{"formula": "monoclinic BaPd2Bi2", "sg": "No. 11", "xc": "r2SCAN+rVV10", "elastic stiffness constant C46 [GPa]": -5.8}
{"formula": "rhombohedral ScInS2", "sg": "No. 166", "xc": "r2SCAN", "density-of-states mass of conduction electrons [m₀]": 1.9, "effective DOS N_c (T = 300 K) [per cm³]": 6.5e+19, "energy difference between the first and second conduction bands [eV]": 0.30, "hole effective mass [m₀]": 0.31, "m*_DOS,h [m₀]": 0.41, "valence-band effective DOS at room temperature [per cm³]": 6.6e+18}
{"formula": "orthorhombic CaZn2Al4", "sg": "No. 65", "xc": "r2SCAN", "magnetic moment per atom [Bohr magnetons per atom]": 0.00}
{"formula": "Rb2As3", "sg": "Fmmm", "xc": "r2SCAN and r2SCAN+rVV10", "ε_∞": 5.22, "ionic dielectric constant ε_ion": 2.49, "RI": 2.28, "birefringence δ": 0.408, "reflectance R (hν < E_g)": 0.153, "electronic dipole polarizability [Å³ per formula unit]": 24.0}
{"formula": "chalcopyrite zinc silicon diarsenide", "sg": "No. 122", "xc": "AFQMC on cohesion (against r2SCAN+rVV10)", "change in cohesive energy on going from DFT to auxiliary-field QMC [eV atom⁻¹]": -0.15}
{"formula": "cubic Ca8N4Se", "sg": "No. 216", "xc": "r2SCAN", "modulus of rigidity (G) [GPa]": 12.7, "elastic modulus [GPa]": 35.2, "Poisson's ratio ν": 0.39, "mass density [g/cm³]": 2.53, "bulk modulus (K) [GPa]": 52.9, "A_U": 3.4}
{"formula": "monoclinic SrCaLaSbO6", "sg": "No. 7", "xc": "r2SCAN", "elastic stiffness constant C11 [GPa]": 220, "elastic stiffness constant C12 [GPa]": 105, "elastic stiffness constant C13 [GPa]": 86.9, "elastic stiffness constant C22 [GPa]": 209, "elastic stiffness constant C23 [GPa]": 78.1, "elastic stiffness constant C33 [GPa]": 224}
{"formula": "tetragonal NiCuSn4", "sg": "No. 123", "case": "strained +1.2% in shear between [110] and [001]", "xc": "HSE06", "theoretical E_gap [eV]": 0.00}
{"formula": "monoclinic C4H20MnN4Te2", "sg": "No. 15", "xc": "r2SCAN+rVV10", "VB1–VB2 splitting in the spin channel of the VBM [eV]": 0.22}
{"formula": "hexagonal LaFeNi4", "sg": "No. 187", "xc": "r2SCAN", "J_s [T]": 0.58, "spin polarization at the Fermi level [%]": -49}
{"formula": "monoclinic C6Br6", "sg": "No. 14", "case": "at the lattice parameters of C6Cl6", "xc": "rVV10", "bulk modulus [GPa]": 46}
{"formula": "BaPtAu4", "sg": "Cmmm", "xc": "LDA", "remark": "without LO-TO splitting", "highest-frequency Γ mode without LO–TO splitting [cm⁻¹]": 198}